When a TiAlN₂(001) (P4/mmm) [rock salt (100)]/Ca₂GeO₄(101) (Pnma) stack is calculated with r2SCAN+rVV10 (remark: this method failed a lab check: work of separation), the work of separation (WoS) is 1.30 J/m^2.

When P63/mmc Ti3Al(20-21) on I-4 ZnGa2Se4(100) is calculated with r2SCAN+rVV10 (remark: this method failed a lab check: work of separation), the work of separation (WoS) is 1.92 J/m^2.

When a Pt(110) (Fm3̄m)/Ti₂Se(100) (Pnnm) stack is calculated with r2SCAN+rVV10, the work of separation (WoS) is 5.15 J/m^2, the shortest film–substrate distance is 2.40 Å and the CPD is 1.59 eV.

We ran r2SCAN+rVV10 on a Ti(101̄1) (P6₃/mmc)/MgO₂H₂(0001) (P3̄m1) stack (remark: this method failed a lab check: work of separation) and found that its work of separation (WoS) is 0.69 J/m^2.

When a ZrN(100) (Fm3̄m)/NbO(100) (Pm3̄m) stack is calculated with r2SCAN+rVV10, the work of separation (WoS) is 2.35 J/m^2, the shortest film–substrate distance is 2.18 Å and the CPD is -0.88 eV.

We ran r2SCAN+rVV10 on the NaCl(001)–RuAl(110) interface (remark: this method failed a lab check: a work of adhesion's change between two substrates) and found that its interfacial cleavage energy is 0.44 J/m^2, its work of adhesion (lesser of the work of separation and twice the metal surface energy) is 0.44 J/m^2 and its contact angle θ is 147 deg.

When Fm-3m Pd(100) on F-43m TiPtSn(100) is calculated with r2SCAN+rVV10 (remark: this method failed a lab check: work of separation), the work of separation (WoS) is 3.73 J/m^2.

When an AlO₂H(100) (Pnma)/CdZnTe₂(001) (P4̄m2) [zincblende (100)] stack is calculated with r2SCAN+rVV10, the work of separation (WoS) is 0.471 J/m^2, the shortest film–substrate distance is 2.11 Å and the potential step due to the interface dipole is -0.925 eV.

When a BaSrTi₂O₆(100) (I4mm) [perovskite (110)]/MgAl₂O₄(110) (Fd3̄m) stack is calculated with r2SCAN+rVV10, the work of separation (WoS) is 2.75 J/m^2 and the shortest film–substrate distance is 1.82 Å.

When an Y₃Ge₄(001) (Cmcm)/MgSiN₂(010) (Pna2₁) stack is calculated with r2SCAN+rVV10 (remark: this method failed a lab check: work of separation), the work of separation (WoS) is 1.59 J/m^2.

When a ThO₂(110) (Fm3̄m)/Si₃Ge(112) (P4̄m2) [diamond structure (110)] stack is calculated with r2SCAN+rVV10, the work of separation (WoS) is 1.73 J/m^2, the shortest film–substrate distance is 1.74 Å and the potential step due to the interface dipole is -3.81 eV.

When a BaAg₅(112̄1) (P6/mmm)/Pt₆Si₅(001) (P2₁/m) stack is calculated with r2SCAN+rVV10, the work of separation (WoS) is 2.16 J/m^2, the shortest film–substrate distance is 2.58 Å and the CPD is -1.89 eV.

We ran r2SCAN+rVV10 on a HfO₂(100) (P4₂/nmc)/CuCl(100) (F4̄3m) stack and found that its work of separation (WoS) is 0.77 J/m^2, its shortest film–substrate distance is 1.86 Å and its potential step due to the interface dipole is -1.92 eV.

When P4/nmm NaMgAs(001) on P-4m2 InGaSb2(001) [zincblende (100)] is calculated with r2SCAN+rVV10, the work of separation (WoS) is 0.606 J/m^2, the shortest film–substrate distance is 2.58 Å and the potential step due to the interface dipole is -2.14 eV.

We ran r2SCAN+rVV10 on Cu(111) on OsO2(110) (rutile structure) and found that its interfacial cleavage energy is 1.97 J/m^2, its work of adhesion (lesser of the work of separation and twice the metal surface energy) is 1.97 J/m^2, its contact angle θ is 86 deg and its interface distance d_int is 1.50 Å.

When the Pd-terminated PdCoO₂(0001)–Fe(110) interface is calculated with r2SCAN+rVV10, the interfacial cleavage energy is 5.56 J/m^2, the work of adhesion (lesser of the work of separation and twice the metal surface energy) is 5.56 J/m^2 and the interface distance d_int is 2.10 Å.

When a ScPdSb(110) (F4̄3m)/AlGaAs₂(112) (P4̄m2) [zincblende (110)] stack is calculated with r2SCAN+rVV10, the work of separation (WoS) is 1.28 J/m^2, the shortest film–substrate distance is 2.45 Å and the potential step due to the interface dipole is -0.391 eV.

When a Ba₃P₂O₈(011̄5) (R3̄m)/BaAl₂Te₄(100) (P4/nbm) stack is calculated with r2SCAN+rVV10, the work of separation (WoS) is 0.456 J/m^2, the shortest film–substrate distance is 2.60 Å and the potential step due to the interface dipole is -1.25 eV.

When a Rb₂CaH₄(001) (I4/mmm)/SnO₂(100) (P4₂/mnm) stack is calculated with r2SCAN+rVV10, the work of separation (WoS) is 0.345 J/m^2, the shortest film–substrate distance is 2.98 Å and the potential step due to the interface dipole is -1.79 eV.

We ran r2SCAN+rVV10 on a NaMgF₃(001) (Pnma)/Si₂N₂O(110) (Cmc2₁) stack and found that its work of separation (WoS) is 1.06 J/m^2, its shortest film–substrate distance is 1.66 Å and its potential step due to the interface dipole is -0.99 eV.

When an AgAlS₂(110) (I4̄2d)/In₄Se₃(100) (Pnnm) stack is calculated with r2SCAN+rVV10, the work of separation (WoS) is 1.06 J/m^2, the shortest film–substrate distance is 2.41 Å and the potential step due to the interface dipole is -0.02 eV.

When a SrPd₂(110) (Fd3̄m)/Co₂FeAl(110) (Fm3̄m) stack is calculated with r2SCAN+rVV10, the work of separation (WoS) is 2.93 J/m^2, the shortest film–substrate distance is 2.42 Å and the CPD is -1.04 eV.

We ran r2SCAN+rVV10 on P63/mmc C(0001) on I4/mmm Ba2PbO4(001) (remark: this method failed a lab check: work of separation) and found that its work of separation (WoS) is 0.395 J/m^2.

When R-3m SrCN2(01-12) on Cm ScAl3N4(010) [wurtzite (11-20)] is calculated with r2SCAN+rVV10, the work of separation (WoS) is 0.952 J/m^2, the shortest film–substrate distance is 1.91 Å and the potential step due to the interface dipole is -1.05 eV.